DFT results

[DFT (r2SCAN)] tetragonal TiSr2GeO6 (space group P4/mmm, No. 123): ε_∞ = 4.79, lowest zone-center optical phonon frequency = 109 1/cm, highest phonon frequency at Γ with the non-analytical term correction = 798 1/cm, lowest polar phonon frequency = 120 1/cm, birefringence Δn at zero frequency = 3.01
[r2SCAN+rVV10] triclinic Pb3C12ClF5 (space group P1, No. 1): density = 5.25 g/cm3, energy relative to the most stable decomposition products = 40 meV per atom, cohesive energy of the solid = 6.13 eV atom⁻¹
[PBEsol+DMFT at 600 K with a fixed double counting] cubic ZnMn2Po4 (space group Fd-3m, No. 227), double counting: fixed, kelvin: 600: magnetic-ion PDOS normalized to the total DOS at the poorer DMFT gap edge (0 when the gap is absent or determined by a wide band) = 0.0 %
[PBEsol on HSE06 bands + SOC] rhombohedral ordered Ga0.5Al0.5P (space group R3m, No. 160): μ_n (directional avg., T = 300 K) = 312.0 cm²/(V s), basal-plane electron mobility at room temperature = 287.3 cm²/(V s), electron mobility along the c axis at room temperature = 361.3 cm²/(V s), μ_h (300 K, directional average) = 147.0 cm²/(V s), μ_h (⊥ c, 300 K) = 158.9 cm²/(V s), c-axis μ_p at room temperature = 123.1 cm²/(V s)
[DD-r2SCANH with spin-orbit coupling] tetragonal CdSrSbH (space group P4/nmm, No. 129): calculated bandgap = 1.0 eV
[DFT (PBEsol)] Ti2CGe MAX phase (space group P63/mmc), +0.75% uniaxial strain along [0001] (remark: doubtful): N(E) within ~0.2 eV of E_F = 0.391 states/eV per atom
[DFT (PBEsol)] monoclinic NbTaO5 (space group P21/m, No. 11), at 8 GPa: calculated lowest direct bandgap = 2.693 eV
[DFT (r2SCAN)] CoAl5 (space group P2/m): bulk modulus B_0 = 119 GPa
[DFT (r2SCAN)] cubic AuCu3Sc4 (space group Im-3m, No. 229): N(E) within ~0.4 eV of E_F = 0.703 states/eV per atom
[DFT (r2SCAN)] cubic BeCo (space group Pm-3m, No. 221): maximum local moment m_max = 0.51 μ_B, magnetic polarization J = 0.31 T, magnitude of the spin polarisation P at the Fermi energy = 64 %
[DFT (PBE)] Ag2TeS4 (space group C2): density = 3.58 g/cm3, energy relative to the most stable decomposition products = 42 meV per atom, cohesive energy of the solid = 2.80 eV atom⁻¹
[DFT (r2SCAN)] cubic Be4CuSc (space group F-43m, No. 216): average volume per atom = 11 Å³ per atom